MACE-MPA-0+D3(BJ) (machine-learned potential) gives SnZnS3 [R-3] a cell volume V (hexagonal axes) of 634.9 Å³, a number of formula units Z of 6 and a volume per atom of 21.16 Å³.
r2SCAN+rVV10 predicts that K2Na2PdH4 [Cmcm] has a volume of the unit cell (36 atoms) of 630.4 Å³.